First-principles data

Calculations on intermetallic Nb$_{8}$In (space group I4/mmm) with HSE06 yield a volume of the conventional unit cell (Z = 2) of 329.4 Å³.
Calculations on Ba$_{2}$N$_{2}$O$_{11}$Ti$_{6}$ (space group Cm) with r2SCAN yield a conventional cell volume (42 atoms) of 537.6 Å³ and a volume per atom of 12.80 Å³.
With SevenNet-0 (machine-learned potential), we obtain for Ce$_{4}$F$_{4}$SeTe$_{3}$ (space group I4mm) a cell volume V (Z = 2) of 541.2 Å³ and a volume per atom of 22.55 Å³.
With r2SCAN, we obtain for the rubidium barium iron phosphide RbBaFe$_{4}$P$_{4}$ (space group Cmmm) a cell volume (Z = 2) of 393.0 Å³.
Calculations on lead selenide (space group P6$_{3}$/mmc) with PBEsol yield a cell volume V of 113.8 Å³ and a number of atoms in the cell of 4.
With r²SCAN+rVV10, we obtain for intermetallic LaIr$_{3}$Ni$_{2}$ (space group P6/mmm) a unit cell volume of 96.83 Å³ and a number of formula units Z of 1.
With PBEsol, we obtain for AsCs$_{2}$SeY (space group P$\bar{6}$m2) a unit cell volume of 213.0 Å³, a number of formula units Z of 1 and a volume per atom of 42.61 Å³.
Calculations on GaBP2 (space group P-4m2) with SevenNet-0 (machine-learned potential) yield a unit-cell volume of 62.68 Å³ and a number of atoms in the cell of 4.
Calculations on the barium hafnium telluride Ba$_{2}$HfTe$_{4}$ (space group I4/mmm) with PET-OMAD-S (machine-learned potential) yield a unit cell volume of 520.2 Å³ and a number of atoms in the cell of 14.
Calculations on intermetallic Zr$_{2}$Ru$_{4}$Ga$_{3}$ (space group C2/m) with r2SCAN yield a unit cell volume (18 atoms) of 278.6 Å³ and a volume per atom of 15.48 Å³.
With PBEsol, we obtain for Sc4Zr (space group I4/m) a unit cell volume of 230.6 Å³ and a number of formula units Z of 2.
Calculations on intermetallic VCrNi$_{8}$ (space group P4/m) with PBEsol yield a unit cell volume of 105.5 Å³, a number of formula units Z of 1 and a volume per atom of 10.55 Å³.
Calculations on Bi$_{2}$Ge$_{2}$In$_{3}$ (space group C2/m) with OFR2 yield a volume of the unit cell (14 atoms) of 377.2 Å³.
Calculations on intermetallic NiRh$_{4}$Zn$_{3}$ (space group Pmmm) with r2SCAN yield a volume of the conventional unit cell (8 atoms) of 104.9 Å³.
Calculations on intermetallic Ca$_{6}$AuZn$_{5}$ (space group Cmmm) with r2SCAN yield a unit cell volume (Z = 2) of 579.9 Å³.
With PBE, we obtain for iron (space group I4/mmm) a unit cell volume of 21.53 Å³ and a number of atoms in the cell of 2.